With r2SCAN0, we obtain for K2Cd(CN)4 [Fd-3m] a theoretical E_gap of 8.77 eV. With DFT-r2SCAN, we obtain for Sc2RuIr intermetallic [No. 225] a theoretical E_gap of 0.00 eV.